We ran r2SCAN+rVV10 on SrSn4Se5 (Immm) and found that its D_calc is 5.73 g cm⁻³.
We ran r2SCAN on ordered Ba0.5Sr0.5Ir2Ge2 (#65) (remark: without LO-TO splitting) and found that its ω_max(Γ) is 247 cm⁻¹.
When Mn2CrSbO6 (P21/c) is calculated with r2SCAN+U, the me* is 1.40 m_0.
When Sr2Pt5Zn5 (Pmmm) is calculated with r2SCAN, the color coordinate L* is 81, the CIELAB a* is 0.00, the CIELAB b* (+ yellow, − blue) is 8 and the C* value in CIELAB color space is 8.
When ScMnP (#189) is calculated with r2SCAN+SOC, the spin magnetization is 0.73 T.
We ran r2SCAN on TlAlF4 (#15) and found that its single-crystal elastic constant C44 is 55.8 GPa, its single-crystal elastic constant C55 is 21.8 GPa, its single-crystal elastic constant C66 is 28.6 GPa, its single-crystal elastic constant C15 is 8.3 GPa, its single-crystal elastic constant C25 is 1.1 GPa and its single-crystal elastic constant C35 is -10.1 GPa.
When LaAg2MnCl8 (#2) is calculated with r2SCAN+U+rVV10, the E_VBM − E_VBM(opposite spin) is 0.06 eV and the energy of the other spin channel's band edge above the conduction band minimum is 2.50 eV.
We ran HSE06 on RbScS2 (#194) and found that its theoretical minimum vertical gap between the valence and conduction bands is 3.73 eV and its bandgap calculated with spin–orbit coupling (SOC) is 2.81 eV.
We ran an optimally tuned hybrid on geikielite (MgTiO3) (R-3) and found that its theoretical E_gap is 5.94 eV. Experimentally, it has a band gap of 3.7 eV (geikielite).
When the (10-11) surface of AlB2-type ScB2 (#191) (12.8 Å film) is calculated with vdW-DF3-opt2, the workfunction is 4.01 eV. As measured, ScB2 (P6/mmm) has a work function of 2.9 eV (Richardson constant 4.6 A/cm2K2).
When CaYAgAl (F-43m) is calculated with r2SCAN, the bare conduction-electron plasma energy Ep is 4.52 eV, the lowest bulk plasmon energy is 11.63 eV, the plasmonic figure of merit −ε′/ε″ at 633 nm is 0.12, the total solar absorptance of an opaque surface is 45 %, the luminous transmittance of a 10 nm thick film is 37 % and the ⟨ε2^inter⟩ (800–2500 nm) is 19.
When C12H10Br2FeN2O6 (#14) is calculated with r2SCAN+rVV10, the in-plane electron effective mass is 6.1 m_0, the electron density-of-states effective mass is 4.7 m_0, the effective conduction band density of states (300 K) is 2.5e+20 cm^-3, the energy offset of the next same-spin conduction band is 0.00 eV, the absolute energy difference between the majority- and minority-spin conduction band edges is 0.08 eV and the hole effective mass parallel to the layers is 40 m_0.
When Sn2Cd2SeTe3 (R-3m) is calculated with r2SCAN, the density of states N(E) averaged over approximately EF ± 0.2 eV is 0.121 states/eV per atom.
We ran r2SCAN on Zn2Al5 (#15) and found that its absorption cross section per particle volume (C_abs/V) for a small sphere immersed in water, 400 to 700 nm is 2.9 μm²/μm³ and its absorption cross section per particle volume (C_abs/V) for a small sphere immersed in water, 700 to 1350 nm is 1.2 μm²/μm³.
We ran the Bethe-Salpeter equation for an X-ray absorption spectrum (on r2SCAN's bands) on K2Mg(CO3)2 (#166) and found that its σ_abs at the first C K-edge XAS peak (BSE) is 8.70 Mb.
We ran r2SCAN+U on BaSrFe4O8 (P-31m) and found that its rms displacement of O along c at 298 K is 0.115 angstrom and its 298 K rms displacement ⟨u_⊥c²⟩^(1/2) of oxygen atoms is 0.115 angstrom.